We ran HSE06 + SOC on positive charge carriers (holes) in barium ditelluride (space group Pnma, no. 62) and found that its Seebeck coefficient at 900 K and a carrier concentration of 1e+18 cm⁻³ is -24 uV/K, its Seebeck coefficient at 900 K and a carrier concentration of 1e+19 cm⁻³ is 406 uV/K, its Seebeck coefficient at 900 K and a carrier concentration of 1e+20 cm⁻³ is 293 uV/K and its Seebeck coefficient at 900 K and a carrier concentration of 1e+21 cm⁻³ is 108 uV/K.
We ran HSE06 + SOC on holes in Ca2TiSiO6 (space group Fm-3m) and found that its Seebeck coefficient at 900 K and a carrier concentration of 1e+18 cm⁻³ is 830 uV/K, its Seebeck coefficient at 900 K and a carrier concentration of 1e+19 cm⁻³ is 632 uV/K, its Seebeck coefficient at 900 K and a carrier concentration of 1e+20 cm⁻³ is 434 uV/K and its Seebeck coefficient at 900 K and a carrier concentration of 1e+21 cm⁻³ is 239 uV/K.
When positive charge carriers (holes) in melilite-type Be2La2GeO7 is calculated with HSE06 + SOC, the Seebeck coefficient at 900 K and a carrier concentration of 1e+18 cm⁻³ is 752 uV/K, the Seebeck coefficient at 900 K and a carrier concentration of 1e+19 cm⁻³ is 554 uV/K, the Seebeck coefficient at 900 K and a carrier concentration of 1e+20 cm⁻³ is 356 uV/K and the Seebeck coefficient at 900 K and a carrier concentration of 1e+21 cm⁻³ is 167 uV/K.
We ran HSE06 + SOC on electrons in C6H12O14P2Zn (space group P-1) and found that its Seebeck coefficient at 900 K and a carrier concentration of 1e+18 cm⁻³ is -745 uV/K, its Seebeck coefficient at 900 K and a carrier concentration of 1e+19 cm⁻³ is -546 uV/K, its Seebeck coefficient at 900 K and a carrier concentration of 1e+20 cm⁻³ is -347 uV/K and its Seebeck coefficient at 900 K and a carrier concentration of 1e+21 cm⁻³ is -140 uV/K.
When free carriers (electrons) in Sn2OF5 (space group C2/m, no. 12) is calculated with r2SCAN + SOC, the Seebeck coefficient at 900 K and a carrier concentration of 1e+18 cm⁻³ is -550 uV/K, the Seebeck coefficient at 900 K and a carrier concentration of 1e+19 cm⁻³ is -353 uV/K and the Seebeck coefficient at 900 K and a carrier concentration of 1e+20 cm⁻³ is -169 uV/K.
When free carriers (electrons) in BaSrSe2O6 (space group R-3, no. 148) is calculated with HSE06 + SOC, the Seebeck coefficient at 900 K and a carrier concentration of 1e+18 cm⁻³ is -801 uV/K, the Seebeck coefficient at 900 K and a carrier concentration of 1e+19 cm⁻³ is -602 uV/K, the Seebeck coefficient at 900 K and a carrier concentration of 1e+20 cm⁻³ is -404 uV/K and the Seebeck coefficient at 900 K and a carrier concentration of 1e+21 cm⁻³ is -203 uV/K.
We ran HSE06 + SOC on holes in Pb3TiO6 (space group Cmc21) and found that its Seebeck coefficient at 900 K and a carrier concentration of 1e+18 cm⁻³ is 722 uV/K, its Seebeck coefficient at 900 K and a carrier concentration of 1e+19 cm⁻³ is 524 uV/K, its Seebeck coefficient at 900 K and a carrier concentration of 1e+20 cm⁻³ is 326 uV/K and its Seebeck coefficient at 900 K and a carrier concentration of 1e+21 cm⁻³ is 129 uV/K.
When holes in GaTaO4 (space group Cmmm) is calculated with r2SCAN + SOC, the Seebeck coefficient at 900 K and a carrier concentration of 1e+18 cm⁻³ is 726 uV/K, the Seebeck coefficient at 900 K and a carrier concentration of 1e+19 cm⁻³ is 528 uV/K, the Seebeck coefficient at 900 K and a carrier concentration of 1e+20 cm⁻³ is 332 uV/K and the Seebeck coefficient at 900 K and a carrier concentration of 1e+21 cm⁻³ is 161 uV/K.